- VPd2 on top of GaSb(110): r2SCAN specific interfacial energy -0.22 J m-2